Computed values

r2SCAN + spin-orbit coupling predicts that Bi4CaS7 [Cm] (remark: The undoped crystal's own electrons and holes change the coefficient by 10 μV/K or more up to 10¹⁹ per cm³ at 900 K, and the second set's often at heavier doping and lower temperature too. Those values, of which some even have their sign reversed, hang on the gap, and on giving electrons and holes the same relaxation time. r2SCAN usually makes a gap too narrow. HSE06 gives these bands a gap of 1.00 eV) has an undoped electrical conductivity over relaxation time along the best-conducting direction at 600 K of 0.0054 ×10¹⁸ per Ω m s, an undoped electrical conductivity over relaxation time along the best-conducting direction at 900 K of 0.12 ×10¹⁸ per Ω m s, a second-largest eigenvalue of the σ/τ tensor at zero doping and 600 K of 0.0041 ×10¹⁸ per Ω m s, a second-largest eigenvalue of the σ/τ tensor at zero doping and 900 K of 0.081 ×10¹⁸ per Ω m s, a σ/τ (no doping, third principal direction, T = 600 K) of 0.00079 ×10¹⁸ per Ω m s and a σ/τ (no doping, third principal direction, T = 900 K) of 0.012 ×10¹⁸ per Ω m s.
r2SCAN + spin-orbit coupling predicts that AgS3ScSr [P2_1/m] (remark: The undoped crystal's own electrons and holes change the coefficient by 10 μV/K or more up to 10¹⁸ per cm³ at 900 K, and the second set's often at heavier doping and lower temperature too. Those values hang on the gap, and on giving electrons and holes the same relaxation time. r2SCAN usually makes a gap too narrow. HSE06 gives these bands a gap of 1.61 eV) has an undoped electrical conductivity over relaxation time along the best-conducting direction at 600 K of 0.00068 ×10¹⁸ per Ω m s, an undoped electrical conductivity over relaxation time along the best-conducting direction at 900 K of 0.029 ×10¹⁸ per Ω m s, a second-largest eigenvalue of the σ/τ tensor at zero doping and 600 K of 0.00036 ×10¹⁸ per Ω m s, a second-largest eigenvalue of the σ/τ tensor at zero doping and 900 K of 0.015 ×10¹⁸ per Ω m s, a σ/τ (no doping, third principal direction, T = 600 K) of 7.6e-05 ×10¹⁸ per Ω m s and a σ/τ (no doping, third principal direction, T = 900 K) of 0.0027 ×10¹⁸ per Ω m s.
HSE06 + spin-orbit coupling predicts that AlCY3 [Pm-3m] has a ratio of electrical conductivity to relaxation time at 300 K without doping of 16 ×10¹⁸ per Ω m s, a ratio of electrical conductivity to relaxation time at 600 K without doping of 19 ×10¹⁸ per Ω m s and a ratio of electrical conductivity to relaxation time at 900 K without doping of 23 ×10¹⁸ per Ω m s.
HSE06 + spin-orbit coupling gives BaSb3 [C2/m] an undoped electrical conductivity over relaxation time along the best-conducting direction at 300 K of 79 ×10¹⁸ per Ω m s, an undoped electrical conductivity over relaxation time along the best-conducting direction at 600 K of 81 ×10¹⁸ per Ω m s, an undoped electrical conductivity over relaxation time along the best-conducting direction at 900 K of 86 ×10¹⁸ per Ω m s, a second-largest eigenvalue of the σ/τ tensor at zero doping and 300 K of 36 ×10¹⁸ per Ω m s, a second-largest eigenvalue of the σ/τ tensor at zero doping and 600 K of 38 ×10¹⁸ per Ω m s and a second-largest eigenvalue of the σ/τ tensor at zero doping and 900 K of 40 ×10¹⁸ per Ω m s.
HSE06 + spin-orbit coupling predicts that defect chalcopyrite CdGa2Te4 has a ratio of electrical conductivity to relaxation time at 900 K without doping of 0.00014 ×10¹⁸ per Ω m s.
HSE06 + spin-orbit coupling gives GeMgSr [Pnma] a σ_cc/τ at zero doping and T = 300 K of 0.00096 ×10¹⁸ per Ω m s, a σ_cc/τ at zero doping and T = 600 K of 0.10 ×10¹⁸ per Ω m s and a σ_cc/τ at zero doping and T = 900 K of 0.73 ×10¹⁸ per Ω m s.
HSE06 + spin-orbit coupling predicts that BaCdAsF [P4/nmm] has a ratio of electrical conductivity to relaxation time at 900 K without doping of 0.00045 ×10¹⁸ per Ω m s.
HSE06 + spin-orbit coupling gives MgHg3S4 [P-43m] a ratio of electrical conductivity to relaxation time at 900 K without doping of 0.0020 ×10¹⁸ per Ω m s.
r2SCAN + spin-orbit coupling gives BaGeMg [P4/nmm] (remark: The undoped crystal's own electrons and holes change the coefficient by 10 μV/K or more up to 10²⁰ per cm³ at 300 K, up to 10²⁰ at 600 K and up to 10²¹ at 900 K, and the second set's often at heavier doping and lower temperature too. Those values hang on the overlap, and on giving electrons and holes the same relaxation time. r2SCAN can close a real gap. HSE06 gives these bands no gap) a ratio of electrical conductivity to relaxation time at 300 K without doping of 25 ×10¹⁸ per Ω m s, a ratio of electrical conductivity to relaxation time at 600 K without doping of 26 ×10¹⁸ per Ω m s and a ratio of electrical conductivity to relaxation time at 900 K without doping of 28 ×10¹⁸ per Ω m s.
r2SCAN + spin-orbit coupling gives Ca3SnTe4 [P4/mmm] (remark: The undoped crystal's own electrons and holes change the coefficient by 10 μV/K or more up to 10¹⁸ per cm³ at 900 K, and the second set's often at heavier doping and lower temperature too. Those values hang on the gap, and on giving electrons and holes the same relaxation time. r2SCAN usually makes a gap too narrow. HSE06 gives these bands a gap of 0.86 eV) an intrinsic a-axis conductivity per unit relaxation time (σ_a/τ) at T = 600 K of 0.023 ×10¹⁸ per Ω m s, an intrinsic a-axis conductivity per unit relaxation time (σ_a/τ) at T = 900 K of 0.33 ×10¹⁸ per Ω m s, a σ_cc/τ at zero doping and T = 600 K of 9.3e-05 ×10¹⁸ per Ω m s and a σ_cc/τ at zero doping and T = 900 K of 0.0011 ×10¹⁸ per Ω m s.
r2SCAN + spin-orbit coupling gives As4Ga2MgSi [I-42m] a ratio of electrical conductivity to relaxation time at 600 K without doping of 7.6e-05 ×10¹⁸ per Ω m s and a ratio of electrical conductivity to relaxation time at 900 K without doping of 0.0064 ×10¹⁸ per Ω m s.
HSE06 + spin-orbit coupling gives AsInS3 [Cmc2_1] an intrinsic a-axis conductivity per unit relaxation time (σ_a/τ) at T = 900 K of 0.0028 ×10¹⁸ per Ω m s, a relaxation-time-normalized electrical conductivity of the undoped crystal parallel to the b axis at 900 K of 0.00029 ×10¹⁸ per Ω m s and a σ_cc/τ at zero doping and T = 900 K of 0.00043 ×10¹⁸ per Ω m s.
r2SCAN + spin-orbit coupling predicts that CuRhS4Sn [Imma] (remark: The undoped crystal's own electrons and holes change the coefficient by 10 μV/K or more up to 10¹⁸ per cm³ at 600 K and up to 10¹⁹ at 900 K, and the second set's often at heavier doping and lower temperature too. Those values, of which some even have their sign reversed, hang on the gap, and on giving electrons and holes the same relaxation time. r2SCAN usually makes a gap too narrow. HSE06 gives these bands a gap of 1.55 eV) has an intrinsic a-axis conductivity per unit relaxation time (σ_a/τ) at T = 600 K of 0.0039 ×10¹⁸ per Ω m s, an intrinsic a-axis conductivity per unit relaxation time (σ_a/τ) at T = 900 K of 0.11 ×10¹⁸ per Ω m s, a relaxation-time-normalized electrical conductivity of the undoped crystal parallel to the b axis at 600 K of 0.0031 ×10¹⁸ per Ω m s, a relaxation-time-normalized electrical conductivity of the undoped crystal parallel to the b axis at 900 K of 0.10 ×10¹⁸ per Ω m s, a σ_cc/τ at zero doping and T = 600 K of 0.0028 ×10¹⁸ per Ω m s and a σ_cc/τ at zero doping and T = 900 K of 0.092 ×10¹⁸ per Ω m s.
r2SCAN + spin-orbit coupling gives AgGaTe4Zn2 [I-42m] a ratio of electrical conductivity to relaxation time at 600 K without doping of 0.00010 ×10¹⁸ per Ω m s and a ratio of electrical conductivity to relaxation time at 900 K without doping of 0.0058 ×10¹⁸ per Ω m s.
r2SCAN + spin-orbit coupling predicts that B2GaMg2Rh5 [P4/mbm] (remark: The undoped crystal's own electrons and holes change the coefficient by 10 μV/K or more up to 10²¹ per cm³ at 300 K, up to 10²¹ at 600 K and up to 10²¹ at 900 K, and the second set's often at heavier doping and lower temperature too. Those values hang on the overlap, and on giving electrons and holes the same relaxation time. r2SCAN can close a real gap) has an intrinsic a-axis conductivity per unit relaxation time (σ_a/τ) at T = 300 K of 200 ×10¹⁸ per Ω m s, an intrinsic a-axis conductivity per unit relaxation time (σ_a/τ) at T = 600 K of 200 ×10¹⁸ per Ω m s, an intrinsic a-axis conductivity per unit relaxation time (σ_a/τ) at T = 900 K of 190 ×10¹⁸ per Ω m s, a σ_cc/τ at zero doping and T = 300 K of 560 ×10¹⁸ per Ω m s, a σ_cc/τ at zero doping and T = 600 K of 570 ×10¹⁸ per Ω m s and a σ_cc/τ at zero doping and T = 900 K of 570 ×10¹⁸ per Ω m s.
r2SCAN + spin-orbit coupling gives Bi2SeTe2 [P2_1/m] (remark: The undoped crystal's own electrons and holes change the coefficient by 10 μV/K or more up to 10¹⁹ per cm³ at 300 K, up to 10²⁰ at 600 K and up to 10²¹ at 900 K, and the second set's often at heavier doping and lower temperature too. Those values, of which some even have their sign reversed, hang on the gap, and on giving electrons and holes the same relaxation time. r2SCAN usually makes a gap too narrow. HSE06 gives these bands a gap of 0.17 eV) a σ/τ (no doping, third principal direction, T = 300 K) of 0.27 ×10¹⁸ per Ω m s, a σ/τ (no doping, third principal direction, T = 600 K) of 1.7 ×10¹⁸ per Ω m s and a σ/τ (no doping, third principal direction, T = 900 K) of 3.5 ×10¹⁸ per Ω m s.
HSE06 + spin-orbit coupling gives CaZn2P2 [P-3m1] a ratio of electrical conductivity to relaxation time at 900 K without doping of 0.0010 ×10¹⁸ per Ω m s.
r2SCAN + spin-orbit coupling gives PdSiZr [Pnma] (remark: The undoped crystal's own electrons and holes change the coefficient by 10 μV/K or more up to 10²¹ per cm³ at 300 K, up to 10²¹ at 600 K and up to 10²¹ at 900 K, and the second set's often at heavier doping and lower temperature too. Those values, of which some even have their sign reversed, hang on the overlap, and on giving electrons and holes the same relaxation time. HSE06 gives these bands no gap) an intrinsic a-axis conductivity per unit relaxation time (σ_a/τ) at T = 300 K of 17 ×10¹⁸ per Ω m s, an intrinsic a-axis conductivity per unit relaxation time (σ_a/τ) at T = 600 K of 21 ×10¹⁸ per Ω m s, an intrinsic a-axis conductivity per unit relaxation time (σ_a/τ) at T = 900 K of 26 ×10¹⁸ per Ω m s, a relaxation-time-normalized electrical conductivity of the undoped crystal parallel to the b axis at 300 K of 31 ×10¹⁸ per Ω m s, a relaxation-time-normalized electrical conductivity of the undoped crystal parallel to the b axis at 600 K of 36 ×10¹⁸ per Ω m s and a relaxation-time-normalized electrical conductivity of the undoped crystal parallel to the b axis at 900 K of 44 ×10¹⁸ per Ω m s.
HSE06 + spin-orbit coupling gives cubic GeTe [Fm-3m] a ratio of electrical conductivity to relaxation time at 300 K without doping of 0.0097 ×10¹⁸ per Ω m s, a ratio of electrical conductivity to relaxation time at 600 K without doping of 0.70 ×10¹⁸ per Ω m s and a ratio of electrical conductivity to relaxation time at 900 K without doping of 4.7 ×10¹⁸ per Ω m s.
HSE06 + spin-orbit coupling gives Ag2GeHgS3Se [Cm] an undoped electrical conductivity over relaxation time along the best-conducting direction at 600 K of 0.00028 ×10¹⁸ per Ω m s, an undoped electrical conductivity over relaxation time along the best-conducting direction at 900 K of 0.015 ×10¹⁸ per Ω m s, a second-largest eigenvalue of the σ/τ tensor at zero doping and 600 K of 0.00024 ×10¹⁸ per Ω m s, a second-largest eigenvalue of the σ/τ tensor at zero doping and 900 K of 0.014 ×10¹⁸ per Ω m s, a σ/τ (no doping, third principal direction, T = 600 K) of 0.00021 ×10¹⁸ per Ω m s and a σ/τ (no doping, third principal direction, T = 900 K) of 0.012 ×10¹⁸ per Ω m s.
HSE06 + spin-orbit coupling gives CdGeSr [Pnma] a σ_cc/τ at zero doping and T = 300 K of 23 ×10¹⁸ per Ω m s, a σ_cc/τ at zero doping and T = 600 K of 28 ×10¹⁸ per Ω m s and a σ_cc/τ at zero doping and T = 900 K of 36 ×10¹⁸ per Ω m s.
r2SCAN + spin-orbit coupling gives S3Sc2 [Fddd] a ratio of electrical conductivity to relaxation time at 900 K without doping of 0.0026 ×10¹⁸ per Ω m s.
HSE06 + spin-orbit coupling predicts that Zn2GeSiP4 [I-4] has an intrinsic a-axis conductivity per unit relaxation time (σ_a/τ) at T = 900 K of 6e-05 ×10¹⁸ per Ω m s and a σ_cc/τ at zero doping and T = 900 K of 7.8e-05 ×10¹⁸ per Ω m s.
HSE06 + spin-orbit coupling gives IrLuSi [Pnma] a σ_cc/τ at zero doping and T = 300 K of 88 ×10¹⁸ per Ω m s, a σ_cc/τ at zero doping and T = 600 K of 89 ×10¹⁸ per Ω m s and a σ_cc/τ at zero doping and T = 900 K of 90 ×10¹⁸ per Ω m s.